Simulation summary

At the PBE level, rock-salt VN (Fm-3m) shows a cell volume V of 69.94 Å³, a number of formula units Z of 4 and a volume per atom of 8.743 Å³.

At the r²SCAN+U+rVV10 level, manganolangbeinite (K<sub>2</sub>Mn<sub>2</sub>(SO<sub>4</sub>)<sub>3</sub>) shows a cell volume V of 1018 Å³ and a number of atoms in the cell of 76.

According to PBEsol, In2Al3P4As (R3m) has a unit cell volume (hexagonal axes) of 684.4 Å³ and a number of atoms in the cell of 30.

According to r²SCAN+U, Li<sub>2</sub>CaCrO<sub>4</sub> (I-42m) has a unit-cell volume (Z = 2) of 172.6 Å³.